Hf2PdPt [Amm2] / r2SCAN meta-GGA / Im ε_inter at ħω = 0.5 eV: 46 / Im ε_inter at ħω = 0.75 eV: 52 / Im ε_inter at ħω = 1 eV: 43 / Im ε_inter at ħω = 1.25 eV: 32 / Im ε_inter at ħω = 1.5 eV: 28 / Im ε_inter at ħω = 2 eV: 18
Ta2Pt9Al [P4/mmm] / r2SCAN meta-GGA / Im ε_inter at ħω = 3 eV: 31 / Im ε_inter at ħω = 5 eV: 9.2
Ti6IrSe2 [P-62m] / r2SCAN meta-GGA / Im ε_inter at ħω = 0.5 eV: 64 / Im ε_inter at ħω = 0.75 eV: 64 / Im ε_inter at ħω = 1 eV: 37 / Im ε_inter at ħω = 1.25 eV: 39 / Im ε_inter at ħω = 1.5 eV: 35 / Im ε_inter at ħω = 2 eV: 28
V6PtAu [Pm-3] / r2SCAN meta-GGA / Im ε_inter at ħω = 0.5 eV: 92 / Im ε_inter at ħω = 0.75 eV: 61 / Im ε_inter at ħω = 1 eV: 51 / Im ε_inter at ħω = 1.25 eV: 47 / Im ε_inter at ħω = 1.5 eV: 48 / Im ε_inter at ħω = 2 eV: 35